Formula	Space group	Functional	Ratio of the largest to the intermediate plasma frequency (r2SCAN)
CsAuCl3	P4/mbm	r²SCAN	8.1